r²SCAN+U run on Na4Mn3Si2O9 in Cm finished: net magnetic moment per f.u. = 0.00 μ_B
r²SCAN run on Fe5CoPd4 in Pmmm (remark: another spin order may be lower) finished: net magnetic moment per f.u. = 18.76 μ_B